Simulation summary

Compound & Symmetry & Functional & Result \\
\hline
NiCoPdIrSi$_2$ & #25 & OFR2 & cell volume 73.50 Å³; number of atoms in the cell 6 \\
Ir3Ni3Cd2 & Pmmm & r²SCAN+rVV10 & unit cell volume (Z = 1) 111.4 Å³ \\
gamma titanium aluminide & - & HSE06 & unit cell volume (2 atoms) 32.09 Å³; volume per atom 16.04 Å³ \\
Cd$_2$CuHf & #139 & r2SCAN & unit-cell volume 291.7 Å³; number of formula units Z 4; volume per atom 18.23 Å³ \\